monoclinic Na2MnF5 (P2_1/c, No. 14)
functional: r2SCAN+U
net moment: 0.00 μB/atom

orthorhombic Hf4TiAl3 (Fmmm, No. 69)
functional: CHGNet 0.3.0 (machine-learned potential)
volume: 19.2 Å³/atom

Cd2ZnO3 (Imm2), electrons
functional: r2SCAN+SOC
remark: The undoped crystal's own electrons and holes change the coefficient by 10 μV/K or more up to 10¹⁸ per cm³ at 600 K and up to 10¹⁹ at 900 K, and the second set's often at heavier doping and lower temperature too. Those values hang on the gap, and on giving electrons and holes the same relaxation time. r2SCAN usually makes a gap too narrow. HSE06 gives these bands a gap of 1.25 eV
highest power factor over relaxation time (with a coefficient of at least 100 microvolt per K, 600 K): 2.8 ×10¹⁰ W/(m K² s)
highest power factor over relaxation time (with a coefficient of at least 100 microvolt per K, 900 K): 5.7 ×10¹⁰ W/(m K² s)

La2(CN2)NCl (Cmmm)
functional: r2SCAN shifted to the HSE06 gap
refractive index at long wavelengths: 2.16
electronic permittivity: 4.66
refractive index at 589 nm: 2.24
birefringence at long wavelengths: 0.112
birefringence at 589 nm: 0.117
Abbe number: 19

MoN2 (P-6m2), holes
functional: HSE06+SOC
highest power factor over relaxation time (300 K): 3.5 ×10¹⁰ W/(m K² s)
highest power factor over relaxation time (600 K): 12 ×10¹⁰ W/(m K² s)
highest power factor over relaxation time (900 K): 26 ×10¹⁰ W/(m K² s)

a-Ge29Sb27Te24Se20
functional: DFT (r2SCAN)
remark: a learned potential made the glass
static dielectric constant: 31.384

orthorhombic SrRh2Zn5 (Immm, No. 71)
functional: DFT (r2SCAN)
width of hyperbolic range: 0.00 eV
mean interband ε2 from 800 to 2500 nm: 31

cubic SrEuTcH6 (F-43m, No. 216)
functional: DFT (r2SCAN)
mean electron mass: 15.00 m_e

rhombohedral SrB2PtO6 (R-3, No. 148), +3% biaxial strain in the (11-20) plane
functional: DFT (r2SCAN)
lattice constant c: 17.41 Å
density: 5.564 g/cm³
mean distance to the nearest neighbour: 1.559 Å
shortest distance from B to its first shell of neighbours: 1.376 Å
longest distance from B to its first shell of neighbours: 1.387 Å
strain normal to the (11-20) plane: -2.299 %

tetragonal aluminium nitride (AlN) (P4_2/mnm, No. 136), +1% biaxial strain in the (110) plane
functional: B3PW91
calculated band gap: 5.46 eV
experiment: unstrained AlN (phase not stated): band gap = 6.2 eV (extrapolated to 0 K, Varshni fit)

cubic YScZnIn (F-43m, No. 216)
functional: DFT (r2SCAN)
calculated band gap: 0.00 eV

trigonal NaGeAs (P3m1, No. 156)
functional: DFT (r2SCAN)
hole mass (harmonic mean over directions): 0.387 m_e